Computed values

At the r²SCAN with HSE06 band edges level, a Mn dopant on an In site (Mn_In) in ordered In₀.₅Al₀.₅N (Pna2₁) shows a number of unpaired electrons per defect of charge +2 of 2, a number of unpaired electrons per defect of charge +1 of 3, a number of unpaired electrons per defect of charge 0 of 4 and a number of unpaired electrons per defect of charge -1 of 5.

According to r²SCAN, LaLuO3 (R-3c) has a lutetium 4f occupation number per atom of 14, an occupied Lu 4f band center relative to the valence band maximum of -1.52 eV, an oxygen 2p occupation number per atom of 4.9 and an occupied O 2p band center relative to the valence band maximum of -2.14 eV.

According to HSE12s, PbCs₂Cl₂At₂ (I4/mmm) (at 3 GPa) has a lowest zone-centre optic mode frequency (negative when imaginary) of 22.64 cm^-1.

At the r²SCAN+rVV10 with HSE06 band edges level, a film of Ni (110) on hexagonal MoTe₂ (0001) (remark: this method failed a lab check: a barrier's change between two metals on one substrate) shows an n-SBH of 0.461 eV and a p-SBH of 0.748 eV. Experimentally, Ni on MoTe2 has a Schottky barrier for electrons of 0.35 eV (back-gated thin-body transistor contact, FET subthreshold characteristics) and a Schottky barrier for holes of 0.47 eV (9 nm thick flake, FET transfer characteristics).